SrBi2O6 (P-31m), La substitutional on Sr, assuming phase equilibrium with the bulk decomposition products
functional: r2SCAN with HSE06 band edges
remark: further charges may be stable
formation energy with Fermi level at valence band top (charge +1): -2.25 eV

Cu2BeSiS4 (I-42m), N substitutional on S, under the most favorable growth conditions for the defect
functional: r2SCAN with HSE06 band edges
formation energy with Fermi level at valence band top (charge 0): 2.10 eV
formation energy with Fermi level at valence band top (charge -1): 2.97 eV

MgZnTe2 (I-42d), Zn on Mg's site, in the growth that favours it most
functional: r2SCAN+rVV10 with HSE06 band edges
formation energy with Fermi level at valence band top (charge 0): 0.03 eV
formation energy with Fermi level at valence band top (charge -1): 3.46 eV
formation energy with Fermi level at valence band top (charge -2): 6.20 eV

Mg2Cd2Te3Se (C2), Ce substitutional on Cd, under the most favorable growth conditions for the defect
functional: r2SCAN+rVV10 with HSE06 band edges
remark: further charges may be stable
formation energy with Fermi level at valence band top (charge +2): 0.34 eV
formation energy with Fermi level at valence band top (charge +1): -0.02 eV
formation energy with Fermi level at valence band top (charge 0): 2.16 eV